Compound; Symmetry; Case; Method; Remark; Result
NiRh₂Zr; P4/mmm; -; SevenNet-l3i5 (machine-learned potential); -; bulk elastic modulus 190 GPa
Sc₂SiO₇C; P1̄; p-type carriers; r2SCAN with spin–orbit coupling; The holes are so heavy that they may hop rather than move in bands, which the calculation assumes; "S (900 K, doping 1e+18 cm⁻³) 802 μV K⁻¹; S (900 K, doping 1e+19 cm⁻³) 603 μV K⁻¹; S (900 K, doping 1e+20 cm⁻³) 404 μV K⁻¹; S (900 K, doping 1e+21 cm⁻³) 202 μV K⁻¹"
InNb₃P₆O₂₄; R3; -; r2SCAN; -; mean atomic volume 14.3 Å^3/atom
Pd₂MgAs; Cmcm; -; r2SCAN; -; "Pd-4d N(EF) per eV per Pd atom 0.23; As-4s N(EF) per eV per As atom 0.054; As-4p N(EF) per eV per As atom 0.48"
ZnCa₂Sb₂; Cmc2₁; electron carriers; HSE06 with spin–orbit coupling; -; "S (600 K, doping 1e+18 cm⁻³) -445 μV K⁻¹; S (600 K, doping 1e+19 cm⁻³) -275 μV K⁻¹; S (600 K, doping 1e+20 cm⁻³) -108 μV K⁻¹"
W₂InCsO₈; P3̄m1; -2% biaxial strain in the (10-10) plane; r2SCAN; without LO-TO splitting; highest Γ-point phonon frequency 1024 1/cm
Sn₂GeN₄; Fd3̄m; -; r2SCAN+rVV10; -; bulk elastic modulus 208 GPa
Zr2TiZn5; I4/mmm; -; r2SCAN; -; N(EF) 0.36 per eV per atom